Calculated properties

SrMgIn2Al (I-4m2) by r2SCAN → resistivity ρ at 300 K 15.9 uOhm cm
Co3Rh2Ir4 (C2/m) by r2SCAN+SOC → spin magnetisation 0.73 T
Hf3Zr2Rh3 (Immm) by r2SCAN → Hf–Rh nearest-neighbor distance 2.77 Å, NN Zr–Zr separation 2.87 Å
Ba3La4Te8 (C2/m) by r2SCAN+rVV10 → Ba 5d contribution to N(E_F) in states per eV per Ba atom 0.34, La 5d contribution to N(E_F) in states per eV per La atom 0.81, La 4f contribution to N(E_F) in states per eV per La atom 0.14, Te 5s contribution to N(E_F) in states per eV per Te atom 0.001, Te 5p contribution to N(E_F) in states per eV per Te atom 0.040
magnesium sesquicarbide (Mg2C3) (C2/m), uniaxial strain ε = +1.2% along [001] by PBEsol → lowest optical-branch frequency at the BZ center (negative for an imaginary mode) 229.5 cm-1
EuCd2P2 (P-3m1) by LAK → ΔH_f -0.73 eV/atom
TbCu2Ge2 (I4/mmm) by r2SCAN → ΔH_f -0.57 eV/atom
RbPbPS4 (P212121), holes by HSE06+SOC → Seebeck coefficient α for a doping density of 1e+18/cm³ at 300 K 699 μV K⁻¹, Seebeck coefficient α for a doping density of 1e+19/cm³ at 300 K 501 μV K⁻¹, Seebeck coefficient α for a doping density of 1e+20/cm³ at 300 K 303 μV K⁻¹, Seebeck coefficient α for a doping density of 1e+21/cm³ at 300 K 109 μV K⁻¹
AgCuCdSnSe2S2 (C2), superlattice with a 1 + 1 repeat by revPBE0 → median optical transition energy 5.735 eV
Pt13Ag3 (Amm2) by r2SCAN → NN Ag–Ag separation 2.74 Å, NN Pt–Pt separation 2.76 Å
Cd6Si6O17(OH)2 (P-1) by r2SCAN → mean net atomic charge of Cd from Bader analysis 1.39 e, mean net atomic charge of H from Bader analysis 0.59 e, mean net atomic charge of Si from Bader analysis 3.33 e, mean net atomic charge of O from Bader analysis -1.55 e
Sc2IrAl8 (P4/mmm) by r2SCAN → intraband plasma frequency 4.50 eV, square root of the mean-square Fermi velocity 6.63 ×10⁵ m/s, ρλ 17.8 ×10⁻¹⁶ Ω m², smallest principal plasma frequency 3.36 eV, largest principal value of ω_p 4.97 eV, resistivity scaling figure of merit ρλ for the best axis 15.3 ×10⁻¹⁶ Ω m²
GeSi5C6 (P-4m2), in the SnSi5C6 lattice by PBEsol → C33 335.9 GPa, C44 211.4 GPa, isotropic Poisson ratio (VRH) 0.132, v_L (polycrystal) 10.64 km s⁻¹, v_t (polycrystal) 6.927 km s⁻¹, elastic-constant Debye temperature T_D 1012 K
Ag6Cd2Sn (P-1) by r2SCAN+rVV10 → G-modulus 27 GPa, elastic modulus 75 GPa
C26H24Br2CuN4O8 (P-1) by r2SCAN+rVV10 → net spin moment 0.02 Bohr magnetons per atom
Pna21 ZnSiN2(010) on Fm-3m RbCl(100) by r2SCAN+rVV10 → W_sep 0.386 J/m^2, smallest cross-interface atomic separation 2.23 Å, interface dipole potential 1.56 eV
MgZnO2 (Pmmn) by PET-OMat-S (machine-learned potential) → volume 9.9 Å³/atom
RbNaZnS2 (C2/c), applied [010]–[100] shear of +1.8% by r2SCAN → static dielectric constant κ 9.5
Nd2Mn3Sb4S12 (P-1) by r2SCAN → maximum atomic-sphere spin moment excluding 4f moments 4.25 μ_B
SrCdGeS4 (Ama2) by an estimate of Ce³⁺'s light (r2SCAN+U ΔSCF and a learned potential's force constants, scaled to measurement) → est. Ce(III) 5d-to-4f transition energy in emission 2.96 eV
SrLa2Se4 (Fd-3m), at 300 K by r2SCAN+rVV10 → frequency at 50% cumulative lattice thermal conductivity 29 cm-1, frequency at 90% cumulative lattice thermal conductivity 104 cm-1
Cs3Li2Br5 (Cm), I_{Br} center (3-fold site), 1 of 15 replaced by LDA → calculated max. energy gap near E_F 3.588 eV, calculated highest occupied to lowest unoccupied eigenvalue gap 3.588 eV
CaNiZnAl2 (I4mm), in the SrNiZnAl2 lattice by r2SCAN → lowest optical-branch frequency at the BZ center (negative for an imaginary mode) 116.0 cm-1
Mg8SeSTe6 (Pm), ε = +2% along [010], all other strain components zero by r2SCAN → calculated electronic band gap 3.00 eV
Ti2Mn (I4/mmm) by r2SCAN → density 5.66 g/cc
Tl2LuSc5Te10 (Pm), (10-2) surface by r2SCAN → E_surf 0.28 J/m^2
MgSc2GeO6 (P-3m1), biaxial ε_∥ = +1.6%, (0001) plane by M05-2X → calculated electronic band gap 3.53 eV
strontium aluminum niobate (Sr2AlNbO6) (Fm-3m) by r2SCAN (remark: doubtful: two programs disagree under PBEsol) → lowest optical-branch frequency at the BZ center (negative for an imaginary mode) 43.12 cm-1
bcc sulfur hexafluoride, at 4 GPa by rVV10 (remark: without LO-TO splitting) → ω_max(Γ) 817 cm-1
Li4PaPu3S8 (R-3m) by r2SCAN → site-projected magnetic moment of Pa 1.01 μ_B, site-projected magnetic moment of Pu 4.89 μ_B
MgCoTeO6 (P-31c) by r2SCAN+U → net spin moment 0.00 Bohr magnetons per atom
BaZnVF7 (P21/c) by r2SCAN+U → F 2p orbital occupancy per atom 5.7, mean energy of the filled fluorine 2p states measured from the valence band edge -4.65 eV